DFT results

## SbVSe4 [P2/m]
PBE+D3(BJ) results
conventional cell volume (Z = 1): 134.9 Å³

## SrMg₂ Laves phase
DFT-r2SCAN results
conventional cell volume (Z = 4): 375.4 Å³

## YTiSO₆ [P312]
MACE-MPA-0 (machine-learned potential) results
conventional cell volume (9 atoms): 101.3 Å³

## dicalcium silicate [P-3m1]
MACE-MPA-0 (machine-learned potential) results
conventional cell volume (14 atoms): 188.2 Å³